Calculated properties

## AgGdSrTe₃ in Cmcm
r2SCAN+rVV10 results
band centre from the valence band top (filled shells, Te 5s): -10.83 eV
electrons per atom (filled shells, Te 5p): 4.9
band centre from the valence band top (filled shells, Te 5p): -2.27 eV

## Zn₂SrCs₂S₄ in C2/m
r2SCAN+rVV10 results
hole mass (along b): 0.47 m_e
hole mass (at 30° from [101]): 12 m_e

## Sc₃TeSe₂ in Immm
DFT-r2SCAN results
elastic constant (C11): 127 GPa
elastic constant (C12): 25.0 GPa
elastic constant (C13): 81.5 GPa
elastic constant (C22): 186 GPa
elastic constant (C23): 26.1 GPa
elastic constant (C33): 131 GPa

## ordered KMg₀.₅Cd₀.₅Sb in P4̄m2
r2SCAN+rVV10 results
volume: 31.3 Å³/atom

## IrMo₂Ta₃ in Cmmm
DFT-r2SCAN results
shear modulus: 117 GPa
Young's modulus: 305 GPa
Poisson ratio: 0.30
density: 15.6 g/cm³
hydrostatic bulk modulus: 260 GPa
universal anisotropy index: 0.21

## InV₂ in I4/mmm, biaxially strained by -3% in the (001) plane, cell otherwise fixed
DFT-PBEsol results
lowest optical phonon at the zone centre (negative if imaginary): 178.9 cm⁻¹

## Sc4HfTiCo6 in I4/mmm
DFT-r2SCAN results
remark: doubtful
volume: 15.2 Å³/atom

## Fr₂AsOF₅ in I4mm
HSE06+BSE results
binding energy of the lowest direct exciton: 2.586 eV
energy of the lowest bright exciton: 2.670 eV
refractive index at 589 nm with excitons: 1.574

## Al₂GaZn in R3m, (0001) surface plane
r2SCAN+rVV10 results
surface energy: 0.80 J/m2

## Cu2Si2As3P in Cmm2
G₀W₀@r2SCAN results
lifetime of electrons at 2 eV by G0W0: 20.3 fs
inelastic mean free path of electrons at 2 eV by G0W0: 12.1 nm
inelastic mean free path of electrons at 5 eV by G0W0: 1.7 nm
lifetime of holes at 2 eV by G0W0: 4.0 fs
inelastic mean free path of holes at 2 eV by G0W0: 1.4 nm

## Mn₂SrAs₂ in I4/mmm
r2SCANh results
computed band gap: 1.16 eV

## RhSn2 in I4/mcm
DFT-r2SCAN results
bulk modulus: 123 GPa